Computed values

Zn2BaK2Se4 (space group C2/m) by r2SCAN+rVV10 shifted to the HSE06 gap → theoretical absorption edge offset above Eg 0.31 eV, absorption threshold for vertical transitions at α = 10 μm⁻¹ 3.77 eV, linear absorption coefficient (direct transitions, 589 nm) 0.00 per μm, ideal PCE at 0.5 μm absorber thickness (direct transitions only) 6.4 %